1. Rb2WClBr5 [I4mm, #107]: PET-MAD-S 1.6 (machine-learned potential) mean atomic volume 31.2 A^3/atom
2. non-crystalline Si29.2B7.8O49.2N13.9: DFT (r2SCAN) (remark: a learned potential made the glass) ε(0) 4.407
3. Ti2MoCo [Fm-3m]: DFT (r2SCAN) mean Bader charge on titanium atoms 1.20 e, mean Bader charge on molybdenum atoms -1.08 e, mean Bader charge on cobalt atoms -1.32 e
4. chalcopyrite zinc silicon diarsenide, Nd incorporated on the Zn sublattice, in the growth that favours it most: r²SCAN with HSE06 band edges midgap formation energy 2.96 eV
5. RbZn2NpBr8 [R-3, #148]: r²SCAN+rVV10 shifted to the HSE06 gap no(589 nm) 1.83, refractive index along the c axis at 589 nm 1.86
6. tantalum disilicide [Cmcm, #63], on the lattice of HfSi2: DFT-PBEsol softest optical mode frequency at q = 0 (negative if unstable) 40.17 cm-1
7. NbW2Mo9 [Immm, #71], +1.5% biaxial strain in the (010) plane: PET-OMat-S (machine-learned potential) softest optical mode frequency at q = 0 (negative if unstable) 126.5 cm-1
8. rooseveltite (bismuth orthoarsenate), native As interstitial, in the growth that favours it most: r²SCAN with HSE06 band edges formation energy (charge -1, Fermi level at VBM) 7.14 eV
9. SrCu2SeS [Cmcm]: DFT (r2SCAN) B/G 2.23, vl 4.46 km/s, speed of sound (transverse waves) 2.36 km/s, Debye-averaged speed of sound 2.64 km/s, Debye temperature θD 293 K, κph,min 0.71 W m⁻¹ K⁻¹
10. Pb2Hg2ZnS5 [I-4m2, #119]: DFT-PBEsol CBM effective mass 1.38 m_0
11. Hf5TaSi4 [P4/m, #83]: DFT (r2SCAN) Hf 5d PDOS at EF (states/eV/Hf atom) 0.71, Ta 5d PDOS at EF (states/eV/Ta atom) 0.80, Si 3p PDOS at EF (states/eV/Si atom) 0.087
12. Zr8Al5N4 [P63/m]: DFT (r2SCAN) G-modulus 101 GPa, E-modulus 248 GPa